DFT results

Pb6SSeTe4 in P1, no. 1, Al atom occupying a Pb lattice site (next to 2 S and 4 Te), 1 in every 18 substituted by PET-OMAD-S (machine-learned potential) (remark: doubtful) → substitutional energy 0.0 eV
WC-type MoC, Co atom occupying a Mo lattice site, 1 in every 18 substituted by SCAN+rVV10 (remark: doubtful: it includes the strain energy of another functional's geometry) → substitutional energy 2.7 eV
hexagonal GaTe in P63/mmc, no. 194, Mg atom occupying a Te lattice site, 1 in every 16 substituted by rVV10 → substitutional energy 1.8 eV
La2MgGeO6 in R-3, no. 148, Cd atom occupying a Mg lattice site, 1 in every 4 substituted by hybrid DFT (HSE06) (remark: doubtful: two programs disagree under PBEsol) → substitutional energy 4.6 eV
double perovskite TaAlSr2O6 in Fm-3m, no. 225, Te atom occupying a Ta lattice site, 1 in every 4 substituted by hybrid DFT (HSE06) (remark: doubtful: it includes the strain energy of another functional's geometry) → substitutional energy 8.9 eV
AlGa7N5As3 in P1, no. 1, P atom occupying a N lattice site (site 3 of 5), 1 in every 10 substituted by DFT (r2SCAN) → substitutional energy 0.1 eV
Ga4CaO7 in C2/c, no. 15, Be atom occupying a Ga lattice site (site 2 of 2), 1 in every 8 substituted by MACE-MPA-0 (machine-learned potential) → substitutional energy 0.1 eV
Al5Pt in I4/mcm, no. 140, Ir atom occupying a Pt lattice site, 1 in every 4 substituted by DFT-PBEsol → substitutional energy -0.1 eV
Hf2MnB2 in P4/mbm, Cu substituting for Mn, 1 in 6 by PET-OMat-S (machine-learned potential) → substitutional energy 0.4 eV
TiMo7 in P4/mmm, Nb substituting for Mo (site 2 of 4), 1 in 28 by BEEF-vdW → substitutional energy -0.1 eV
chalcopyrite SnCdAs2, Y atom occupying a Cd lattice site, 1 in every 8 substituted by PET-MAD-S 1.6 (machine-learned potential) → substitutional energy -1.5 eV
β-Y2Si2O7 in C2/m, no. 12, Mo atom occupying a Si lattice site, 1 in every 6 substituted by vdW-DF-C09 (remark: doubtful: it includes the strain energy of another functional's geometry) → substitutional energy 4.7 eV